DFT results

Lu2CuB4O10 (P21/c) by DFT (r2SCAN) → effective density of states in the valence band at room temperature 2.4e+21 per cm³, separation of the two highest valence bands in the VBM spin channel 0.00 eV, energy separation between the spin-up and spin-down valence-band maxima 0.33 eV
Co1 O6 P2 (C2/c), at 600 K by r2SCAN+U → median free path of the heat carriers 3.2 nm, median group velocity v_g of the heat carriers 3.2 km/s, median heat-carrier lifetime 1.1 ps
Cu2 S2 Si1 Te2 Zn1 (Fmm2) by DFT (r2SCAN) → percent a-axis strain at 1% volumetric strain 0.38, percent change in lattice parameter b per 1% change in volume 0.30, percentage change in lattice constant c for a volume change of 1% 0.32
H6 Os1 Sr2 (Fm3̄m) by DFT (r2SCAN) → one-dimensional r.m.s. amplitude of vibration of strontium atoms at 0 K 0.041 Å, one-dimensional r.m.s. amplitude of vibration of osmium atoms at 0 K 0.031 Å, one-dimensional r.m.s. amplitude of vibration of hydrogen atoms at 0 K 0.140 Å
K3 S8 Te1 Y3 (R3̄m) by r2SCAN+rVV10 → average Bader volume per K atom 21.3 Å³, average Bader volume per Y atom 14.5 Å³, average Bader volume per Te atom 19.6 Å³, average Bader volume per S atom 33.5 Å³
O6 Sc1 Ti2 V1 (P1) by r2SCAN+U → specific heat at constant volume at 298 K 0.659 J/(g K)
Ni2 O3 (R3̄) by r2SCANh → calculated direct gap E_g^dir 2.01 eV, D_calc 6.15 g/cm^3, formation energy ΔE_cp relative to the most competing phases 38 meV/atom [expt.: Ni2 O3 (phase not stated): density = 4.83 g/cm³]
Ga2 Ru1 Sc3 (P4/mmm) by DFT (r2SCAN) → unscreened free-carrier plasma energy ħω_p 3.89 eV, minimum unscreened ħω_p over polarizations 3.83 eV, lowest volume plasmon energy E_p 14.08 eV, solar absorptance α_s (opaque) 45 %, light transmittance τ_v of a 10 nm layer 17 %, spectral width of the hyperbolic regime 0.00 eV
PbFCl-type BaHBr by r2SCAN+rVV10 → energy separation ΔE to the next valence band 0.70 eV
Chevrel-phase Mo₆BiSe₈, bromine at the selenium position (Br(Se)) (4-fold site), 1 in 16 by DFT (PBEsol) → DOS near E_F (about ±0.4 eV) 0.363 states/eV per atom
NiRh4AuGa2 (P4/mmm) by r2SCAN with spin–orbit coupling → anisotropy constant K -0.88 MJ/m³, magnetic anisotropy energy (MAE) -0.61 meV per magnetic atom, spin-only magnetisation 0.29 T
a-Ni₅WB₄ by DFT (r2SCAN) (remark: a learned potential made the glass) → harmonic specific heat at 500 K 0.437 J/(g K), harmonic specific heat at 600 K 0.448 J/(g K)
Br5 Fr4 Rb1 (Immm), (010) surface plane, 3.6 Å film by DFT (r2SCAN) → surface ionization potential 5.72 eV
Hf6 P2 Pt1 (P6̄2m) by MACE-MPA-0 (machine-learned potential) → lowest zone-center optical phonon frequency (negative if imaginary) 49.00 cm^-1
Al1 Ge1 Te3 (P3̄1m), two-dimensional crystal, 1 layer by rVV10 → cleavage energy 0.33 J/m^2
amorphous tin aluminum oxide (Sn₀.₆₇Al₀.₃₃O₁.₈₃₅) by DFT (r2SCAN) (remark: a learned potential made the glass) → DC dielectric constant 13.473
BaCuPuS3 (Cmcm) by hybrid DFT (HSE06) → calculated direct gap E_g^dir 1.28 eV
Ag4 Ga1 Mg3 (I4/mmm) by DFT (r2SCAN) → atomic volume 17.5 A^3/atom
Co1 Ge2 Mn2 Rh1 Ti2 (P4̄m2) by DFT (r2SCAN) → EFG tensor eigenvalue V_zz for Ti 0.71 ×10²¹ V/m², Ti quadrupolar asymmetry parameter η_Q 0.88, unsigned quadrupole coupling constant (QCC) of Ti 4.27 MHz, highest pure quadrupole resonance frequency of titanium 0.839 MHz, EFG tensor eigenvalue V_zz for Co -0.50 ×10²¹ V/m², Co quadrupolar asymmetry parameter η_Q 0.00
Al3 Co1 Sc3 Si2 (P6̄2m) by DFT (r2SCAN) → Re(ε) at 633 nm 10, imaginary permittivity ε″ at 633 nm 24
C11H12N4O8Zn2 (P-1) by r2SCAN+rVV10 → bandgap pressure coefficient α_P 4.3 meV/GPa, calculated change in band gap per unit volumetric strain -0.07 eV, calculated direct-gap volume deformation potential a_V -0.43 eV, B 17.3 GPa
As3 La4 N2 Sr2 (I4/mmm) by r2SCAN+rVV10 → 5d-projected electron count per La site in the occupied bands 1.7, La 5d-band center vs. E_F (occupied states) -2.76 eV, 4f-projected electron count per La site in the occupied bands 0.2, La 4f-band center vs. E_F (occupied states) -2.14 eV, 4s-projected electron count per As site in the occupied bands 1.6, As 4s-band center vs. E_F (occupied states) -10.34 eV
ordered ZnGa₁.₅Al₃.₅ (P2/m) by DFT (r2SCAN) → reflectance at 450 nm 90 %, reflectance at 550 nm 90 %, reflectance at 633 nm 89 %, reflectance at 650 nm 89 %
Cd3 Se1 Te2 (I4̄m2) by r2SCAN+rVV10 → net spin moment 0.00 μ_B/atom
Ni1 Rh1 Ta2 (P2/m), 2 + 2 superlattice by DFT (r2SCAN) → DOS near E_F (about ±0.4 eV) 0.875 states/eV per atom
Fe1 Zn2 Zr6 (P6̄2m) by DFT (r2SCAN) → mean-field transition temperature T_MF 286 K, paramagnetic Curie temperature θ_p 286 K
Ba2 H3 I1 (P3̄m1), at 300 K by DFT (r2SCAN) → median free path of the heat carriers 12 nm, median group velocity v_g of the heat carriers 1.7 km/s, median heat-carrier lifetime 7.6 ps
Cu2 Na1 Se4 V1 (P4̄2m) by SCAN → atomic volume 27.1 A^3/atom
Lu1 O4 W1 (I4₁/a) by r2SCAN+U → net spin moment 0.00 μ_B/atom
Hf1 S2 (R3̄m), at 1.5 GPa by GW (G0W0 from r2SCAN) → calculated min. direct gap 3.186 eV
Ca2 K3 Np1 O6 (C2/m) by r2SCAN+U → 2p-projected electron count per O site in the occupied bands 5.0, occupied O 2p band centre relative to the VBM -2.69 eV
C14H22 (P21/c) by r2SCAN+rVV10 → average net Bader charge per C atom -0.01 e, average net Bader charge per H atom 0.01 e